Calculated properties

Compound & Space group & Functional & Fermi-level density of states [per eV per atom] \\
\hline
CsTl2U3Se8 & No. 8 & r2SCAN+rVV10 & 0.11 \\
La4SnCSb & No. 63 & r²SCAN & 0.52 \\
Cs3Pb2Cl9 & No. 164 & r2SCAN+rVV10 & 0.045 \\
Ni4Ag2Si7 & No. 12 & r²SCAN & 0.15 \\
Ir6Ga5Al & Immm & r²SCAN & 0.27 \\
Sc6Pt5Zn & No. 71 & r²SCAN & 0.57 \\
BaCaCuSi3 & No. 69 & r²SCAN & 0.17 \\
WCr2Al & Fm-3m & r²SCAN & 0.088 \\
Mg5AuIn4 & No. 123 & r²SCAN & 0.38 \\
Pd4AuBi & C2/m & r²SCAN & 0.44 \\
Nb2PdTe6 & C2/m & r2SCAN+rVV10 & 0.25 \\
HfNb2As & No. 63 & r²SCAN & 0.43 \\